First-principles data

monoclinic copper ruthenium fluoride (Cu3RuF8) (P21) by r2SCAN+U -> magnetic moment per atom 0.25 Bohr magnetons per atom
Ti2Au5As2 (C2/m) by r2SCAN+rVV10 -> magnetic moment per atom 0.00 Bohr magnetons per atom
monoclinic cesium rubidium technetium oxide (CsRbTcO4) (P21/m) by r²SCAN -> magnetic moment per atom 0.00 Bohr magnetons per atom
tetragonal sodium manganese arsenide (NaMnAs) (P4/nmm), pressure: 4.5 GPa by LDA -> magnetic moment per atom 0.47 Bohr magnetons per atom
hexagonal Y-Ni-Al compound Y8NiAl3 (P63mc) by r²SCAN -> magnetic moment per atom 0.00 Bohr magnetons per atom
trigonal zirconium tantalum carbide (ZrTa2C3) (P-3m1) by r²SCAN -> magnetic moment per atom 0.00 Bohr magnetons per atom
monoclinic rubidium uranium vanadium sulfide (Rb2U2VS6) (C2/m) by r2SCAN+rVV10 -> magnetic moment per atom 0.64 Bohr magnetons per atom
trigonal sodium americium antimonide (Na3AmSb2) (P-3m1) by r2SCAN+rVV10 -> magnetic moment per atom 0.00 Bohr magnetons per atom
wolframite-type NiMoO4 by r2SCAN+U -> magnetic moment per atom 0.00 Bohr magnetons per atom
cubic barium cerium ruthenium oxide (Ba2CeRuO6) (Fm-3m) by rev-vdW-DF2+SOC -> magnetic moment per atom 0.20 Bohr magnetons per atom
orthorhombic Fe-Co-Pt-Ni compound Fe2CoPt2Ni3 (Pmmm), uniaxial [100] strain of -1.5% by PBEsol -> magnetic moment per atom 1.29 Bohr magnetons per atom
orthorhombic uranium iridium germanide (UIrGe2) (Immm) by LDA -> magnetic moment per atom 0.42 Bohr magnetons per atom
cubic Ti4ON3 (Pm-3m) by r²SCAN -> magnetic moment per atom 0.00 Bohr magnetons per atom
monoclinic barium calcium iridium oxide (BaCaIr2O8) (C2) by HSE06 -> magnetic moment per atom 0.17 Bohr magnetons per atom
MgAu2GeS4 (P-42c) by r²SCAN -> magnetic moment per atom 0.00 Bohr magnetons per atom
triclinic titanium niobium tungsten oxide (Ti6Nb17WO36) (P1) by r2SCAN+U (remark: the magnetic order is undecided) -> magnetic moment per atom 0.02 Bohr magnetons per atom
monoclinic Sr5C4S (Cm) by r2SCAN+rVV10 -> magnetic moment per atom 0.08 Bohr magnetons per atom
orthorhombic calcium copper oxide (CaCu3O4) (Cmmm), uniaxial [010] strain of -1.5% by r2SCAN+D3(BJ) -> magnetic moment per atom 0.12 Bohr magnetons per atom
tetragonal protactinium plutonium oxide (Pa3Pu2O9) (I-4m2) by r2SCAN+U -> magnetic moment per atom 0.93 Bohr magnetons per atom
orthorhombic Ti-Ni-Rh-Pd compound TiNiRhPd (Pmmm) by r²SCAN -> magnetic moment per atom 0.16 Bohr magnetons per atom
tetragonal BaGeN (P4/nmm) by r²SCAN -> magnetic moment per atom 0.00 Bohr magnetons per atom
monoclinic silver oxide (AgO) (C2/m) by r²SCAN -> magnetic moment per atom 0.00 Bohr magnetons per atom
tetragonal rutile VO2, pressure: 4.5 GPa by AM05 -> magnetic moment per atom 0.32 Bohr magnetons per atom
rhombohedral Ni3TeO6 (R3) by rev-vdW-DF2 -> magnetic moment per atom 0.20 Bohr magnetons per atom
tetragonal copper manganese selenide (Cu4MnSe4) (I-42m), pressure: 16 GPa by LDA -> magnetic moment per atom 0.33 Bohr magnetons per atom
Na2ThPuF8 (I-4m2) by r2SCAN+U -> magnetic moment per atom 0.50 Bohr magnetons per atom
cubic sodium silver hafnium sulfide (NaAg3HfS4) (P-43m) by r²SCAN -> magnetic moment per atom 0.00 Bohr magnetons per atom
monoclinic sodium uranium oxide (Na2UO4) (C2/m) by r2SCAN+rVV10 -> magnetic moment per atom 0.00 Bohr magnetons per atom
orthorhombic CuCoGeO4 (Imma) by r2SCAN+U+rVV10 -> magnetic moment per atom 0.00 Bohr magnetons per atom
cubic Hf-Co-Ir compound Hf2CoIr (Fm-3m) by r²SCAN -> magnetic moment per atom 0.00 Bohr magnetons per atom
tetragonal calcium nitride (CaN2) (I4/mmm) by r²SCAN -> magnetic moment per atom 0.00 Bohr magnetons per atom
monoclinic Ni-Pt-Ga compound Ni2Pt8Ga (C2/m) by r²SCAN -> magnetic moment per atom 0.32 Bohr magnetons per atom